Pd9NiCu2 (space group P4/mmm)
functional: PET-OMat-S (machine-learned potential)
unit cell volume: 173.2 Å³
number of atoms in the cell: 12

Fe4CoNiB4 (space group #12)
functional: r²SCAN+rVV10
cell volume V (20 atoms): 175.8 Å³

LaAuSn (space group #186)
functional: PBEsol
unit cell volume: 151.5 Å³
number of formula units Z: 2

LaGaIn2O6 (space group #148)
functional: optPBE-vdW
volume of the conventional unit cell (hexagonal axes): 444.7 Å³
number of atoms in the cell: 30
volume per atom: 14.82 Å³

TaPd (space group P4/nmm)
functional: LDA
cell volume V: 62.74 Å³
number of atoms in the cell: 4
volume per atom: 15.69 Å³

InAu2Bi (space group #38)
functional: PET-OMAD-S (machine-learned potential)
volume of the conventional unit cell: 177.1 Å³
number of formula units Z: 2

Mg2PtPd (space group #139)
functional: r2SCAN
volume of the conventional unit cell (8 atoms): 124.3 Å³

Co2NbO6 (space group #162)
functional: r2SCAN
unit cell volume: 85.05 Å³
number of atoms in the cell: 9

CdCu2S2 (space group #139)
functional: PET-OMat-S (machine-learned potential)
unit cell volume (10 atoms): 170.8 Å³
volume per atom: 17.08 Å³

IrCoNi2Si2 (space group #99)
functional: LDA
cell volume (6 atoms): 68.51 Å³

ordered In0.8Ga0.2Sb (space group #160)
functional: PBE
unit cell volume (hexagonal axes): 1057 Å³
number of atoms in the cell: 30
volume per atom: 35.23 Å³

HfZr3Nb2V2N8 (space group #1)
functional: SOGGA
unit-cell volume: 170.7 Å³
number of formula units Z: 1
volume per atom: 10.67 Å³

ordered In0.8Ga0.2As (space group #160)
functional: SevenNet-l3i5 (machine-learned potential)
volume of the conventional unit cell (hexagonal axes, 30 atoms): 855.1 Å³

Al2Sn4O7 (space group P-3m1)
functional: r2SCAN
unit-cell volume (Z = 1): 247.3 Å³
volume per atom: 19.02 Å³

K2BeO2 (space group I4/mmm)
functional: PBEsol+D3(BJ)
unit cell volume (10 atoms): 171.3 Å³
volume per atom: 17.13 Å³

Sr2Ru4Si3Ge (space group #38)
functional: PBEsol
remark: doubtful: it relaxed to a cell whose proportions differ from the given one's by over 8%
unit cell volume: 359.6 Å³
number of formula units Z: 2

Mg2Zn (space group #155)
functional: MACE-MPA-0 (machine-learned potential)
unit cell volume (hexagonal axes, 18 atoms): 359.6 Å³

KCu3S2 (space group R-3m)
functional: r2SCAN
cell volume V (hexagonal axes, 18 atoms): 325.5 Å³
volume per atom: 18.08 Å³

Fe3Co3NiPt (space group C2/m)
functional: N12
unit cell volume: 183.3 Å³
number of atoms in the cell: 16

KMnVF6 (space group #149)
functional: HSE06
cell volume (9 atoms): 147.3 Å³

TiVC2 (space group #166)
functional: SevenNet-l3i5 (machine-learned potential)
volume of the unit cell (hexagonal axes, 12 atoms): 114.7 Å³
volume per atom: 9.561 Å³

La6Ga11TaO28 (space group C2)
functional: r2SCAN
cell volume V (92 atoms): 1208 Å³

TaMoCo6 (space group #123)
functional: PBE
unit cell volume (Z = 1): 94.08 Å³

cubic boron antimonide
functional: r2SCAN
volume of the conventional unit cell (Z = 4): 145.3 Å³
volume per atom: 18.16 Å³